Calculated properties

Nb6C7 (P-3m1) was studied in r2SCAN+rVV10, where its unit-cell volume (Z = 1) equals 146.4 Å³.
Within DFT-r2SCAN, Er8Os5Ag3 (Pm-3m) is found to have a unit cell volume of 319.8 Å³, a number of atoms in the cell of 16 and a volume per atom of 19.99 Å³.
Within r2SCAN+D3(BJ), YGa4AlAs6 (P3m1) is found to have a conventional cell volume of 288.7 Å³, a number of formula units Z of 1 and a volume per atom of 24.06 Å³.
Sr4Ti3O10 (I4/mmm) was studied in r2SCAN+rVV10, where its unit cell volume (Z = 2) equals 425.3 Å³ and its volume per atom equals 12.51 Å³.